Task: estimate the PBEsol result for WMoO6 (space group P4mm).
Answer: unit cell volume 111.3 Å³ and number of atoms in the cell 8

Q: What does AM05 give for löllingite-type ruthenium diarsenide?
A: The unit cell volume is 99.32 Å³, the number of formula units Z is 2 and the volume per atom is 16.55 Å³.

Task: estimate the MACE-MPA-0 (machine-learned potential) result for rhombohedral Sr2ScRuO6 (space group R-3, no. 148).
Answer: unit cell volume (hexagonal axes) 392.5 Å³ and number of atoms in the cell 30

Q: What does PBE give for SrSc$_2$NbO$_6$ (space group R32)?
A: The unit cell volume (hexagonal axes, Z = 3) is 392.7 Å³ and the volume per atom is 13.09 Å³.

Q: What does optB86b-vdW+U give for Sr$_3$Ca$_2$ZnN$_3$Cl$_3$ (space group Cm)?
A: The unit cell volume is 478.2 Å³, the number of formula units Z is 2 and the volume per atom is 19.93 Å³.

Q: What does r2SCAN+rVV10 give for TiIr$_2$O$_7$ (space group C2/m)?
A: The unit cell volume (40 atoms) is 434.4 Å³.

Q: What does r2SCAN give for InAsO$_3$ (space group R3m)?
A: The unit cell volume (hexagonal axes) is 233.7 Å³ and the number of formula units Z is 3.

Task: estimate the r2SCAN result for nickel monoxide (NiO) (space group P6$_3$/mmc).
Answer: unit cell volume 36.40 Å³ and number of atoms in the cell 4

Q: What does r2SCAN give for zinc-blende ZnO?
A: The unit cell volume (Z = 4) is 94.86 Å³.

Q: What does r2SCAN+SOC give for Nb3AlN (space group Cmcm)?
A: The unit cell volume (Z = 4) is 293.6 Å³.

Task: estimate the r2SCAN result for Y$_4$FeSn (space group P$\bar{1}$).
Answer: unit cell volume 330.1 Å³ and number of atoms in the cell 12

Task: estimate the PBE result for Sc$_5$AlN$_6$ (space group C2/m).
Answer: unit cell volume 266.1 Å³ and number of atoms in the cell 24

Q: What does GFN1-xTB (tight binding) give for delta′-dititanium nitride (space group I4$_1$/amd)?
A: The unit cell volume (12 atoms) is 146.7 Å³.

Task: estimate the WC result for La$_2$S$_2$Se (space group Immm).
Answer: unit cell volume 326.8 Å³, number of formula units Z 2 and volume per atom 32.68 Å³

Q: What does r2SCAN+D3(BJ) give for Hf$_2$ZrSSe$_5$ (space group Cm)?
A: The unit cell volume (18 atoms) is 446.6 Å³ and the volume per atom is 24.81 Å³.

Q: What does r2SCAN give for Ca$_3$PbSe$_4$ (space group Pm$\bar{3}$m)?
A: The unit cell volume is 217.1 Å³ and the number of atoms in the cell is 8.